Within PBEsol, W4Nb (R-3m) is found to have a volume of the conventional unit cell (hexagonal axes, Z = 3) of 240.0 Å³.
Within PET-MAD-S 1.6 (machine-learned potential), CsRbAgBi (P21/m) is found to have a unit cell volume (Z = 2) of 334.0 Å³ and a volume per atom of 41.75 Å³.
Within rVV10, CoBa2I6 (C2/m, #12) is found to have a unit cell volume (Z = 2) of 696.4 Å³.
Within PBEsol, W4RuRhAl6 (P-3m1, #164) is found to have a unit-cell volume of 170.5 Å³, a number of formula units Z of 1 and a volume per atom of 14.21 Å³.
Within PBEsol, Mg4Se3Te (P3m1, #156) (remark: doubtful) is found to have a unit cell volume of 222.4 Å³ and a number of formula units Z of 1.
GaTaO4 (gallium orthotantalate) (I41/amd, #141) was studied in PET-MAD-S 1.6 (machine-learned potential), where its cell volume V equals 265.2 Å³, its number of atoms in the cell equals 24 and its volume per atom equals 11.05 Å³.
Within r2SCAN, MgCoGa (Cmcm) is found to have a unit cell volume of 350.2 Å³, a number of formula units Z of 8 and a volume per atom of 14.59 Å³.
Bi2NiSiS6 (P21/c, #14) was studied in r²SCAN+rVV10, where its cell volume equals 928.0 Å³, its number of atoms in the cell equals 40 and its volume per atom equals 23.20 Å³.
Within r2SCAN, ZrAgIn (Pnma, #62) is found to have a conventional cell volume (12 atoms) of 246.4 Å³.
Within r2SCAN, Sc3Sb2S (P-3m1, #164) is found to have a unit cell volume (6 atoms) of 136.1 Å³.
Within r²SCAN+rVV10, Ba23YBiTh7S56 (Cm, #8) is found to have a volume of the conventional unit cell of 4937 Å³ and a number of formula units Z of 2.
Within HSE06, CsCl3 (R-3m) is found to have a unit cell volume (hexagonal axes, 12 atoms) of 409.5 Å³ and a volume per atom of 34.13 Å³.
Within CHGNet 0.3.0 (machine-learned potential), MnGaGe (P4/nmm, #129) (remark: doubtful: it relaxed to a cell whose proportions differ from the given one's by over 8%) is found to have a unit-cell volume (6 atoms) of 93.64 Å³.
ZnSnWSe5 (P1, #1) was studied in r²SCAN+rVV10, where its unit cell volume equals 770.6 Å³, its number of atoms in the cell equals 32 and its volume per atom equals 24.08 Å³.
bcc metallic lithium was studied in r2SCAN, where its conventional cell volume (2 atoms) equals 42.28 Å³ and its volume per atom equals 21.14 Å³.
YScAl4N6 (Pm, #6) was studied in PET-MAD-S 1.6 (machine-learned potential), where its unit-cell volume equals 126.0 Å³ and its number of formula units Z equals 1.
Within MACE-MPA-0 (machine-learned potential), Na2PdPtP2S8 (Fmmm, #69) is found to have a unit cell volume of 1367 Å³ and a number of formula units Z of 4.
Mg2GeSiO6 (R3, #146) was studied in PBE, where its volume of the conventional unit cell (hexagonal axes) equals 286.5 Å³, its number of formula units Z equals 3 and its volume per atom equals 9.549 Å³.
Within SevenNet-l3i5 (machine-learned potential), Ba2F2ClI (P4mm, #99) is found to have a unit-cell volume (6 atoms) of 170.5 Å³ and a volume per atom of 28.41 Å³.
Within r2SCAN, Ti2NbAl2 (Amm2, #38) is found to have a volume of the unit cell (10 atoms) of 165.6 Å³ and a volume per atom of 16.56 Å³.
Within r2SCAN, CaRuO4 (I41/a, #88) is found to have a conventional cell volume of 309.1 Å³ and a number of formula units Z of 4.
MgHg2Zn2Se5 (I-4m2, #119) was studied in PBEsol, where its cell volume equals 511.0 Å³ and its number of atoms in the cell equals 20.
Within PET-OMat-S (machine-learned potential), Hf2SiO (P63/mmc, #194) is found to have a unit cell volume of 117.3 Å³ and a number of formula units Z of 2.
Within r²SCAN+D3(BJ), RhCuTe4 (P2/m) is found to have a unit cell volume of 148.2 Å³, a number of atoms in the cell of 6 and a volume per atom of 24.71 Å³.